[DFT-r2SCAN] CaRh2Sb2 [P4/nmm], 121Sb Mössbauer spectrum: site-averaged isomer shift δ_IS (rel. to InSb) = 1.69 mm/s
[DFT-r2SCAN] tetragonal La2TiPd4Sb3 [P-4m2], 121Sb Mössbauer spectrum: site-averaged isomer shift δ_IS (rel. to InSb) = 2.09 mm/s